When Mn2Zr2CGe2 (I4/mmm, tetragonal) is calculated with r²SCAN (remark: doubtful), the cell volume (14 atoms) is 218.2 Å³ and the volume per atom is 15.59 Å³. When Ti15In6BiAs2 (Fmmm) is calculated with PBEsol, the cell volume (Z = 4) is 1659 Å³.